Simulation summary

Formula & Symmetry & Theory & Result \\
\hline
monoclinic double perovskite Sr$_{2}$CaMoO$_{6}$ & - & r2SCAN meta-GGA & cell volume V 276.0 Å³; number of formula units Z 2 \\
Cu3Au-type CrPt$_{3}$ & - & PET-OMat-S (machine-learned potential) & cell volume V (4 atoms) 59.80 Å³; volume per atom 14.95 Å³ \\
Nb5 Te4 & I4/m & PET-MAD-S 1.6 (machine-learned potential) & cell volume V 402.3 Å³; number of formula units Z 2 \\
β-WB & - & r2SCAN meta-GGA & cell volume V 82.77 Å³; number of atoms in the cell 8 \\
C1 Re2 & P6$_{3}$/mmc & PBEsol, at 300 K with vibrations, on the crystal relaxed again in that & cell volume V (6 atoms) 68.70 Å³; volume per atom 11.45 Å³ \\
Al1 Ba2 Zn3 & P$\bar{6}$m2 & r2SCAN meta-GGA & cell volume V (6 atoms) 174.3 Å³ \\
La1 Nb1 O4 & I4$_{1}$/amd & r2SCAN+rVV10 & cell volume V 392.6 Å³; number of atoms in the cell 24 \\
Ca1 Li1 Sn1 & I4/mmm & PET-OMAD-S (machine-learned potential) & cell volume V (12 atoms) 300.8 Å³ \\
Cs1 Na2 Sb1 & Fm$\bar{3}$m & HSE06 hybrid DFT & cell volume V (Z = 4) 525.3 Å³ \\
Mo2P3 & P-6m2 & HISS & cell volume V (Z = 1) 75.13 Å³ \\
WMo3C4 & P63/mmc & r2SCAN meta-GGA & cell volume V (16 atoms) 168.0 Å³ \\
Hf1 N4 Ti2 Zr1 & P4mm & r2SCAN+rVV10 & cell volume V 85.92 Å³; number of atoms in the cell 8 \\
Au2 Pt1 Sc1 & P4/mmm & SevenNet-0 (machine-learned potential) & cell volume V (4 atoms) 69.72 Å³ \\
N3 Ti2 Zr2 & C2/m & r2SCAN meta-GGA & cell volume V 172.3 Å³; number of atoms in the cell 14 \\
Te2 V3 & I4/mmm & r2SCAN+rVV10 & cell volume V 198.3 Å³; number of formula units Z 2; volume per atom 19.83 Å³ \\
In3AlAs4 & Amm2 & DFT (PBE) & cell volume V 447.9 Å³; number of atoms in the cell 16 \\
F2 Lu1 O6 Sc1 Se2 & Pm & SevenNet-l3i5 (machine-learned potential) & cell volume V 185.9 Å³; number of formula units Z 1 \\
C20H12Cl2HgN2 & P2/c & r2SCAN+rVV10 & cell volume V (Z = 2) 885.0 Å³ \\
LaIn3 & Pm-3m & r2SCAN+rVV10 & cell volume V (Z = 1) 106.3 Å³ \\
Ba3 O9 Ti2 Zr1 & P4mm & r2SCAN meta-GGA & cell volume V (15 atoms) 203.0 Å³ \\
Fe4 Ga1 Pt3 & I4/mmm & r2SCAN meta-GGA & cell volume V 219.5 Å³; number of atoms in the cell 16 \\
Mg1 S3 Sr2 & P$\bar{3}$m1 & r2SCAN meta-GGA & cell volume V (Z = 1) 144.1 Å³ \\
C2 N2 Se2 Sr1 & C2/c & r2SCAN meta-GGA & cell volume V 584.5 Å³; number of atoms in the cell 28 \\
S1 Se5 Sn8 Te2 & F222 & r2SCAN meta-GGA & cell volume V 1806 Å³; number of formula units Z 4 \\
Ga1 In2 Sb3 & P3m1 & SG4 & cell volume V (Z = 2) 390.3 Å³; volume per atom 32.52 Å³ \\
PaN & Fm-3m & r2SCAN meta-GGA & cell volume V (Z = 4) 121.0 Å³; volume per atom 15.12 Å³ \\
schiavinatoite (BNbO$_{4}$) & - & DFT (PBEsol) & cell volume V (24 atoms) 211.2 Å³ \\
Co1 Cu2 Se3 & P6$_{3}$/mmc & r2SCAN+rVV10 & cell volume V (12 atoms) 213.2 Å³ \\
matlockite-type PbFBr & - & rev-vdW-DF2 & cell volume V 133.7 Å³; number of formula units Z 2 \\
RbBi4Cu3W8O32 & P-1 & r2SCAN meta-GGA & cell volume V 659.5 Å³; number of formula units Z 1 \\
PtSn6Sb & C2/m & r2SCAN meta-GGA & cell volume V 951.0 Å³; number of atoms in the cell 32 \\
Cd4 S3 Se1 & P$\bar{4}$3m & revPBE+D3(BJ) & cell volume V 206.2 Å³; number of atoms in the cell 8; volume per atom 25.78 Å³ \\